Simulation summary

| Formula | Space group | Theory | Remark | log10 of the dissolved donor concentration in cm⁻³ |
|---|---|---|---|---|
| Sr5W3O14 | Cc, no. 9 | py-sc-fermi, on r2SCAN's energies with HSE06's band edges | or more | 20.9 |